Computed values

## CaIr2Ge2 [I4/mmm]
r2SCAN meta-GGA results
states at the Fermi level per eV per atom of its element (Ca 3d): 0.18
states at the Fermi level per eV per atom of its element (Ir 5d): 0.25
states at the Fermi level per eV per atom of its element (Ge 4s): 0.033
states at the Fermi level per eV per atom of its element (Ge 4p): 0.16